Calculated properties

Crystal	Method	Ideal work of separation [J m⁻²]	Shortest film–substrate distance [Å]	Interfacial dipole energy [eV]
film of BaMg₂Bi₂ (0001) on InGaAs₂ (100) [zincblende (110)]	r2SCAN+rVV10	0.786	2.57	-0.886